DFT results

We ran PBEsol+DMFT on Ti2Ag5Au (Cmmm) and found that its γ is 39.064 mJ/(mol K²).
We ran r2SCAN+U on monoclinic CoP2O6 (C2/c, No. 15) and found that its constant-volume heat capacity at 50 K is 20.7 J/(mol K), its constant-volume heat capacity at 100 K is 56.7 J/(mol K), its constant-volume heat capacity at 200 K is 109.8 J/(mol K), its constant-volume heat capacity at 298 K is 142.2 J/(mol K), its constant-volume heat capacity at 600 K is 190.8 J/(mol K) and its constant-volume heat capacity at 1000 K is 209.7 J/(mol K).